First-principles data

- PbHg2ZnSe4 (space group R3m): HSE06 unit cell volume (hexagonal axes) 720.7 Å³, number of formula units Z 3
- Mg4Pt3In (space group P4/mmm): PBEsol unit cell volume 133.3 Å³, number of formula units Z 1
- CsLaSeTe (space group R3m): PET-OMAD-S (machine-learned potential) unit cell volume (hexagonal axes, Z = 3) 457.2 Å³
- Ga7NbO12 (space group P-1): r²SCAN unit cell volume 432.4 Å³, number of atoms in the cell 40
- CsAgHfF6 (space group P312): HSE06 unit cell volume 204.8 Å³, number of atoms in the cell 9
- ZrPtSe4 (space group P-3m1): r²SCAN+rVV10 unit cell volume 141.6 Å³, number of atoms in the cell 6
- KLaCu4O8 (space group I-4m2): HSE06 unit cell volume 411.0 Å³, number of atoms in the cell 28
- PdAuSb2 (space group P-3m1): r²SCAN+SOC unit cell volume 88.55 Å³, number of atoms in the cell 4
- ZrZn3 (space group Pm-3m): r²SCAN unit cell volume 65.71 Å³, number of atoms in the cell 4
- SiO2 (space group P21): r²SCAN unit cell volume (Z = 4) 179.4 Å³, volume per atom 14.95 Å³
- EuLiP (space group P63/mmc): PET-OMat-S (machine-learned potential) unit cell volume (Z = 2) 124.1 Å³
- ZnAs2 (zinc diarsenide) (space group P21/c): PBEsol unit cell volume 550.9 Å³, number of atoms in the cell 24, volume per atom 22.95 Å³
- CaCoOsSi2 (space group I-4m2): r²SCAN unit cell volume (Z = 2) 160.1 Å³
- Sc4IrAu2In (space group C2/m): SevenNet-l3i5 (machine-learned potential) unit cell volume 318.2 Å³, number of formula units Z 2
- Na5Al3F14 (space group P4/mnc): r²SCAN+rVV10 unit cell volume 492.4 Å³, number of formula units Z 2
- Pt3AgZn4 (space group Pmmm): r²SCAN unit cell volume (Z = 1) 115.9 Å³, volume per atom 14.49 Å³
- La2Th2O7 (space group P-4m2): r²SCAN unit cell volume (Z = 1) 180.7 Å³
- NaAgSe (space group P63mc): r²SCAN unit cell volume (Z = 2) 152.7 Å³, volume per atom 25.45 Å³
- Sr2Ni2In3Sn3 (space group C2): HSEsol unit cell volume (20 atoms) 470.1 Å³, volume per atom 23.50 Å³
- Pd3BeZn2 (space group P4/mmm): PBEsol unit cell volume (Z = 1) 76.80 Å³
- K2ZnGeCl6 (space group R3): r²SCAN unit cell volume (hexagonal axes) 953.5 Å³, number of atoms in the cell 30, volume per atom 31.78 Å³
- Ca2Na2SeTeF2 (space group P4mm): HSE06 unit cell volume 168.9 Å³, number of atoms in the cell 8
- Pt (platinum) (space group I4/mmm): vdW-DF3-opt1 unit cell volume 30.75 Å³, number of atoms in the cell 2
- Tm3ScTe6 (space group C2/m): r²SCAN unit cell volume 652.4 Å³, number of formula units Z 2
- Ta3Re2CoSi2B (space group P-62m): r²SCAN unit cell volume 367.2 Å³, number of formula units Z 3
- CaPdPt2O6 (space group Cmmm): r²SCAN unit cell volume (Z = 2) 236.4 Å³
- SiSe2 (space group P-3m1): LDA unit cell volume (Z = 1) 61.67 Å³
- fluorite-type nickel disilicide: LDA unit cell volume 154.1 Å³, number of formula units Z 4
- Ga2AlP2Sb (space group Cm): PBEsol unit cell volume (12 atoms) 273.0 Å³, volume per atom 22.75 Å³
- LaPtSn (space group P63/mmc): LDA unit cell volume 138.6 Å³, number of atoms in the cell 6
- Rb2BaMgSb2 (space group P-4m2): PET-OMAD-S (machine-learned potential) unit cell volume (6 atoms) 244.4 Å³
- HfMnO4 (space group P2/c): PBEsol (remark: not the ground state) unit cell volume (12 atoms) 120.2 Å³